Formula	Symmetry	Functional	Conventional cell volume (hexagonal axes) [Å³]	Number of atoms in the cell	Volume per atom [Å³]
PbMgSeTe	R3m, #160	PBE	337.9	12	28.15